Calculated properties

r2SCAN+rVV10 predicts that C16H16O2S (P-1) has an elastic modulus c11 of 24.6 GPa, an elastic modulus c12 of 6.7 GPa, an elastic modulus c13 of 7.0 GPa, an elastic modulus c22 of 28.5 GPa, an elastic modulus c23 of 12.3 GPa and an elastic modulus c33 of 22.2 GPa.